DFT results

## Cd2Mg5Te7 in R3m
DFT-PBEsol results
electron effective mass: 0.13 m_e

## bartelkeite (PbFeGe3O7(OH)2·H2O)
r2SCAN+U results
electron effective mass: 0.78 m_e

## NaEuAs2O7 in C2
DFT-r2SCAN results
electron effective mass: 14.00 m_e

## W4Se3STe4 in Pm, No. 6
optB88-vdW results
electron effective mass: 0.69 m_e

## Ba3ScAs3 in P21/c
r2SCAN+rVV10 results
electron effective mass: 1.40 m_e

## Si5GeN8 in Cc
DFT-PBEsol results
electron effective mass: 0.51 m_e

## KHgF2 in Pm
DFT-r2SCAN results
electron effective mass: 1.20 m_e

## Li4CuWO6 in C2, No. 5
DFT-r2SCAN results
electron effective mass: 12.00 m_e

## TlTcH2Br8 in C2/m, No. 12
r2SCAN+rVV10 results
electron effective mass: 3.00 m_e

## SrCdS2O8 in R-3, on the lattice of SrMgS2O8
DFT-HSE06 results
electron effective mass: 0.58 m_e

## AuInSe2 in I-42m
r2SCAN+rVV10 results
electron effective mass: 0.42 m_e

## C22H46N6S2 in P-1, No. 2
r2SCAN+rVV10 results
electron effective mass: 10.00 m_e

## NaCuF3 in P2_1/c, No. 14
DFT-r2SCAN results
electron effective mass: 6.60 m_e

## BaGe2 in Pnma, No. 62
DFT-r2SCAN results
electron effective mass: 0.53 m_e

## CaAl2Te4 in I422
DFT (LDA) results
electron effective mass: 0.28 m_e

## CO14 in R-3m, No. 166
r2SCAN-L results
electron effective mass: 2.23 m_e

## HfO2 in C2/m, No. 12
DFT-r2SCAN results
electron effective mass: 1.30 m_e

## Li2ScSbSe4 in P2/m, No. 10
DFT-r2SCAN results
electron effective mass: 0.84 m_e

## NaFeV2O7 in C2, No. 5
r2SCAN+U results
electron effective mass: 6.20 m_e

## CsAgCdO2 in C2/m, No. 12
DFT-HSE06 results
electron effective mass: 0.40 m_e

## tetragonal AgO
DFT-r2SCAN results
electron effective mass: 0.95 m_e

## Ag3AsO3 in R3c, No. 161
DFT (LDA) results
electron effective mass: 1.11 m_e

## Tl2PdClBr3 in Amm2
DFT-PBEsol results
electron effective mass: 0.65 m_e

## K2TlUSe4 in P2/m, No. 10
r2SCAN+rVV10 results
electron effective mass: 9.60 m_e

## RbBeCl3 in Cmc21
r2SCAN+rVV10 results
electron effective mass: 0.45 m_e

## InTaCl6 in R-3m, No. 166
r2SCAN+rVV10 results
electron effective mass: 2.50 m_e

## PbCd2SSe2 in Cm, No. 8
DFT-PBEsol results
remark: doubtful
electron effective mass: 0.41 m_e

## Li2BeSnSe4 in I-4, at 1.5 GPa
rev-vdW-DF2 results
remark: doubtful
electron effective mass: 0.30 m_e

## LiAgBr4 in C2/c
r2SCAN+rVV10 results
electron effective mass: 1.60 m_e

## CsVPS5 in P-1, No. 2
r2SCAN+rVV10 results
electron effective mass: 4.30 m_e

## MgTl2Se4 in P-42m, No. 111
DFT (LDA) results
remark: doubtful: the gap is so narrow that the bands may be inverted
electron effective mass: 0.05 m_e

## C9H6N3O7Tb in P-1
r2SCAN+rVV10 results
electron effective mass: 6.30 m_e